DFT results

## As2 B3 In1 N2 (Pmm2)
DFT (LDA) results
volume of the conventional unit cell: 111.0 Å³
number of formula units Z: 1

## Ru1 Sc3 Si3 (Pnma)
DFT-r2SCAN results
volume of the conventional unit cell (Z = 4): 479.1 Å³

## Ba1 Ge6 Pt2 Sr1 (Amm2)
DFT-HSE06 results
volume of the conventional unit cell: 420.5 Å³
number of formula units Z: 2

## Sr2SSe (R-3m)
PET-OMat-S (machine-learned potential) results
volume of the conventional unit cell (hexagonal axes): 354.7 Å³
number of formula units Z: 3